Calculated properties

[PBEsol+DMFT] Zr2TiCu (space group P4/mmm): γel = 7.732 mJ/(mol K²)
[PBEsol+DMFT] IrCo2Al (space group P4/mmm), (110) surface, 5.5 Å film: γel = 32.332 mJ/(mol K²)